Simulation summary

PW91 predicts that ScInAlN3 (space group P3m1) has an electron band mass of 0.54 m0.
r2SCAN predicts that Li11Ba2Cd6 (space group R-3m) has a mass density of 3.81 g/cc and an E_coh per atom of 1.65 eV/atom.